First-principles data

CaInIrSn (space group Amm2) / r2SCAN / elastic constant (C44) 32.7 GPa / elastic constant (C55) 41.5 GPa / elastic constant (C66) 70.0 GPa
Na2IrH2F8 (space group C2/m) / r2SCAN / mean Bader charge (Na) 0.92 e / mean Bader charge (Ir) 2.17 e / mean Bader charge (H) 0.76 e / mean Bader charge (F) -0.69 e
RhTa (space group P4/mmm), at the lattice parameters of TaPt / LDA (remark: without LO-TO splitting) / top optical phonon 178 cm-1
Al2Si4Y3 (space group C2/m) / r2SCAN / permittivity at 633 nm (ε1) -7.4 / permittivity at 633 nm (ε2) 23
BiCs2PSr2 (space group P4mm) / r²SCAN+rVV10 / hole mass (in the ab plane) 0.97 m_e / hole mass (along c) 6.5 m_e
As4Ga5N (space group Imm2) / OFR2 / density of states within about 0.4 eV of the Fermi level 0.029 states/eV per atom
CrGaIr (space group P3m1) / LDA (remark: doubtful: it includes the strain energy of another functional's geometry) / energy of formation -0.06 eV/atom
Pb2Hg3SeTe4 (space group I4mm) / MACE-MPA-0 (machine-learned potential) / lowest optical phonon at the zone centre (negative if imaginary) -44.36 cm⁻¹